UTiF₇ (space group P2₁) was studied in r2SCAN+U, where its principal EFG component V_zz at the Ti site equals 4.93 ×10²¹ V/m², its EFG asymmetry parameter η at the Ti site equals 0.18, its magnitude of C_Q(Ti) equals 29.5 MHz and its highest Ti NQR frequency equals 6.29 MHz.

Pd12AgAl3 (space group P4/mmm) was studied in r²SCAN, where its principal EFG component V_zz at the Ag site equals 1.15 ×10²¹ V/m² and its EFG asymmetry parameter η at the Ag site equals 0.00.

Within r²SCAN, Sr₂AgAu₆Ga (space group C2/m) is found to have a principal EFG component V_zz at the Ga site of -6.20 ×10²¹ V/m², an EFG asymmetry parameter η at the Ga site of 0.21, a magnitude of C_Q(Ga) of 25.6 MHz and a highest Ga NQR frequency of 12.9 MHz.

Na₂AgPbF₈ (space group Cmmm) was studied in r²SCAN, where its principal EFG component V_zz at the Pb site equals 12.4 ×10²¹ V/m² and its EFG asymmetry parameter η at the Pb site equals 0.16.

ScV₃B₈ (space group P6/mmm) was studied in r²SCAN, where its principal EFG component V_zz at the Sc site equals 1.86 ×10²¹ V/m², its EFG asymmetry parameter η at the Sc site equals 0.00, its magnitude of C_Q(Sc) equals 9.88 MHz and its highest Sc NQR frequency equals 2.12 MHz.

GeBSe4 (space group I41/a) was studied in r2SCAN+rVV10, where its principal EFG component V_zz at the Ge site equals 0.98 ×10²¹ V/m², its EFG asymmetry parameter η at the Ge site equals 0.00, its magnitude of C_Q(Ge) equals 4.66 MHz, its highest Ge NQR frequency equals 0.777 MHz, its principal EFG component V_zz at the B site equals -0.03 ×10²¹ V/m² and its principal EFG component V_zz at the Se site equals 25.6 ×10²¹ V/m².

Within r²SCAN, Sc₂Ir₅P₂ (space group P4/mmm) is found to have a principal EFG component V_zz at the P site of 3.41 ×10²¹ V/m² and an EFG asymmetry parameter η at the P site of 0.00.

Mg₄Pt₇Si₆ (space group Im3̄m) was studied in r²SCAN, where its principal EFG component V_zz at the Mg site equals 3.12 ×10²¹ V/m², its EFG asymmetry parameter η at the Mg site equals 0.00, its magnitude of C_Q(Mg) equals 15.0 MHz, its highest Mg NQR frequency equals 4.51 MHz, its principal EFG component V_zz at the Si site equals -0.50 ×10²¹ V/m² and its EFG asymmetry parameter η at the Si site equals 0.00.

Within r²SCAN, Zr₄Fe₂In₅ (space group P2/m) is found to have a principal EFG component V_zz at the Fe site of -3.53 ×10²¹ V/m² and an EFG asymmetry parameter η at the Fe site of 0.23.

Ba5OS4 (space group I4) was studied in r2SCAN+rVV10, where its principal EFG component V_zz at the O site equals -0.44 ×10²¹ V/m², its EFG asymmetry parameter η at the O site equals 0.00, its magnitude of C_Q(O) equals 0.270 MHz, its highest O NQR frequency equals 0.081 MHz, its principal EFG component V_zz at the S site equals -1.15 ×10²¹ V/m² and its EFG asymmetry parameter η at the S site equals 0.33.

Within r²SCAN, Ti2Ni2Sn (space group P4/mbm) is found to have a principal EFG component V_zz at the Ti site of 3.99 ×10²¹ V/m², an EFG asymmetry parameter η at the Ti site of 0.50, a magnitude of C_Q(Ti) of 23.8 MHz, a highest Ti NQR frequency of 4.97 MHz, a principal EFG component V_zz at the Ni site of -2.89 ×10²¹ V/m² and an EFG asymmetry parameter η at the Ni site of 0.01.

zinc selenate (space group Cmcm) was studied in r²SCAN, where its principal EFG component V_zz at the Zn site equals -4.76 ×10²¹ V/m², its EFG asymmetry parameter η at the Zn site equals 0.06, its magnitude of C_Q(Zn) equals 14.0 MHz, its highest Zn NQR frequency equals 4.21 MHz, its principal EFG component V_zz at the Se site equals 1.45 ×10²¹ V/m² and its EFG asymmetry parameter η at the Se site equals 0.75.